Computed values

r2SCAN run on Y6Cu2C (space group P2_1/c) finished: shortest Y–C distance = 2.45 Å, shortest Y–Cu distance = 2.83 Å
PBEsol run on Pd4AuIn (space group C2/m) finished: DOS within ~0.2 eV of EF = 0.484 states/eV per atom, G_VRH = 51.65 GPa, Young's modulus E in the Hill approximation = 141.3 GPa, VRH Poisson's ratio = 0.368, polycrystalline P-wave velocity = 4.359 km s⁻¹, transverse wave speed cT in a polycrystalline solid = 1.990 km s⁻¹
r²SCAN+rVV10 run on K6YbBr8 (space group Fm-3m) finished: electric field gradient Vzz at K = 0.72 ×10²¹ V/m², K quadrupolar asymmetry parameter ηQ = 0.61, magnitude of the K quadrupole coupling constant = 1.05 MHz, highest ν_NQR(K) = 0.555 MHz, electric field gradient Vzz at Yb = 0.00 ×10²¹ V/m²
r²SCAN+U run on PaGeMoO6 (space group P-31c) finished: average molybdenum spin moment with its induced spin polarisation included = 3 μ_B
r2SCAN run on La2Au4GaGe3 (space group P-4m2) finished: mean La Bader volume = 22.4 Å^3, mean Au Bader volume = 23.8 Å^3, mean Ga Bader volume = 15.9 Å^3, mean Ge Bader volume = 17.8 Å^3
r2SCAN run on Au7In2Ga2 (space group C2/m) finished: DOS at the Fermi level (SOC included) = 0.25 per eV per atom
PET-OMat-S+D3(BJ) (machine-learned potential) run on AlGaSnI6 (space group R3), +1% uniaxial strain along [1-100] finished: lowest ω_opt(Γ) (< 0 if imaginary) = 23.46 cm⁻¹
r²SCAN+U run on SrMn(BO3)2 (space group R-3), at 300 K finished: lattice thermal conductivity κL of an individual 100 nm crystallite along the a axis = 7.3 W/m-K, lattice thermal conductivity κL of an individual 100 nm crystallite along the b axis = 7.3 W/m-K, c-axis κph within one 100 nm crystallite = 3.3 W/m-K
r2SCAN run on cordierite (Mg2Al4Si5O18), (110) face, outermost layer half a plane of Al2Si2, subsurface 4 O finished: perpendicular relaxation of the outermost aluminum atoms away from the slab's central plane = -0.54 Å, perpendicular relaxation of the outermost silicon atoms away from the slab's central plane = -0.89 Å
r²SCAN+SOC run on Ca(AsF6)2 (space group P-4m2), electrons finished: S (900 K, doping 1e+18 cm⁻³) = -615 μV/K, S (900 K, doping 1e+19 cm⁻³) = -417 μV/K, S (900 K, doping 1e+20 cm⁻³) = -226 μV/K, S (900 K, doping 1e+21 cm⁻³) = -71 μV/K
r2SCAN run on ZrPt2Zn2 (space group P2_1/m) (remark: metallic, and in good metals electrons carry most of the heat) finished: K/μ = 3.77, longitudinal wave velocity = 4.23 km s⁻¹, shear-wave speed cs = 1.87 km s⁻¹, mean sound speed = 2.11 km s⁻¹, Debye temperature = 251 K, theoretical minimum κL = 0.70 W/m-K
r²SCAN+rVV10 with HSE06 band edges run on MoSeTe/PtTeS van der Waals heterostructure (remark: unreliable, as it has next to no gap; this method failed a lab check: barrier for holes) finished: VBM of PtTeS relative to MoSeTe = -1.12 eV
r2SCAN run on Ni3AgSi6 (space group R-3m) finished: B0 = 147 GPa
r²SCAN+rVV10 with HSE06 band edges run on Ge4Se9 (space group Pca21), As on Se's site, site 4a at 0.15 0.3 0.09 finished: no. of unpaired e⁻ (charge +1) = 0.00, no. of unpaired e⁻ (charge 0) = 1, no. of unpaired e⁻ (charge -1) = 0.00
r²SCAN+U+rVV10 run on MnInCl6 (space group C2) finished: electric field gradient Vzz at Mn = 5.21 ×10²¹ V/m², Mn quadrupolar asymmetry parameter ηQ = 0.01, magnitude of the Mn quadrupole coupling constant = 41.6 MHz, highest ν_NQR(Mn) = 12.5 MHz, electric field gradient Vzz at In = -3.94 ×10²¹ V/m², In quadrupolar asymmetry parameter ηQ = 0.46
r2SCAN run on LiFeN (space group Pnma) finished: hole effective mass along the b axis = 2.6 mₑ, hole effective mass along c = 3.8 mₑ, hole effective mass along a = 8.8 mₑ